Calculations on HgTl2PbCl4 in C2/m (-1% biaxial strain in the (100) plane) with SevenNet-l3i5 (machine-learned potential) (remark: doubtful: it relaxed to a cell whose proportions differ from the given one's by over 8%) yield a strain energy of 0.275 meV atom⁻¹ and an avg. in-plane stress (+ = tension) of -0.129 GPa.
Calculations on Al₃O₃N in Pnma with r²SCAN yield a minimum aluminum–nitrogen bond distance d_min of 1.81 Å and a minimum aluminum–oxygen bond distance d_min of 1.83 Å.
Calculations on Ag3Sb on CdS(0001) with r²SCAN with HSE06 band edges (remark: this method failed its lab check) yield an electron barrier height of 0.44 eV and a hole barrier height of 1.72 eV.
With r²SCAN+rVV10 with HSE06 band edges, we obtain for the point defect Kᵢ in K₈At₅Br₃ in R-3m (at the chemical potential limit most favorable to the defect) (remark: further charges may be stable) an E_form (E_F at midgap) of -0.15 eV.
Calculations on ordered Ga₀.₅Al₀.₅Te in P6₃mc with r²SCAN+rVV10 yield a calculated band gap E_g of 0.97 eV.
With r²SCAN+rVV10, we obtain for ordered CdGeAs₁.₅P₀.₅ in C2 a minimum germanium–phosphorus bond distance d_min of 2.34 Å, a minimum germanium–arsenic bond distance d_min of 2.43 Å and a minimum cadmium–phosphorus bond distance d_min of 2.55 Å.
Calculations on an InP(111)B/V₂MoO₈(010) stack with r²SCAN+rVV10 yield a separation work of 0.79 J m⁻² and a d_min (film–substrate) of 2.09 Å.
With r²SCAN, we obtain for CuGeBi in F-43m (remark: without LO-TO splitting) an ω_max(Γ) of 122 cm-1.
Calculations on the point defect Ca_In in In₄₀O₆₀ glass with HSE06 (remark: this method failed its lab check; a learned potential made the glass) yield a standard deviation of the (0/-1) charge transition level above the VBM across sites of 0.20 eV.
With r²SCAN, we obtain for ordered Ta₁.₅Nb₁.₅Rh in R32 an avg. Bader vol. (Ta) of 16.1 Å3, an avg. Bader vol. (Nb) of 15.2 Å3 and an avg. Bader vol. (Rh) of 21.0 Å3.
With rev-vdW-DF2, we obtain for Cd₂BaCs₂Se₄ in C2/m (uniaxial ε_[100] = +3.6%, ε_⊥ = 0) a calculated smallest valence-to-conduction band gap at the same k-point of 1.273 eV.
Calculations on UP2Se6 in P42/m with r²SCAN+rVV10 yield a magnitude of m_s(U) with SOC of 1.88 μ_B and a total spin moment M_spin with spin–orbit coupling (SOC) of 1.88 μB per formula unit.
Calculations on CdK₃B₅O₁₀ in P2₁/c with optB86b-vdW yield a calculated minimum direct band gap of 3.97 eV.
Calculations on holes in Mg5ZnN4 in Pmmn with HSE06 with spin–orbit coupling yield an absolute Seebeck coefficient S(T = 600 K) at doping level N = 1e+18 cm⁻³ of 736 uV/K, an absolute Seebeck coefficient S(T = 600 K) at doping level N = 1e+19 cm⁻³ of 538 uV/K, an absolute Seebeck coefficient S(T = 600 K) at doping level N = 1e+20 cm⁻³ of 340 uV/K and an absolute Seebeck coefficient S(T = 600 K) at doping level N = 1e+21 cm⁻³ of 146 uV/K.
With r²SCAN+rVV10, we obtain for a Si₃Ge(112) [diamond structure (110)]/SiC₂N₄(110) stack a separation work of 0.44 J m⁻², a d_min (film–substrate) of 1.72 Å and an interface dipole (ID) of -0.06 eV.
Calculations on spinel cobalt chromite with r²SCAN+U shifted to the HSE06 gap yield a long-wavelength refractive index of 2.14, an electronic dielectric constant of 4.57, a refractive index n (λ = 589 nm) of 2.20, an Abbe coefficient of 23, a direct-transition absorption onset at α = 1 × 10⁴ cm⁻¹ of 3.91 eV and a calculated absorption onset relative to the band gap of 0.03 eV.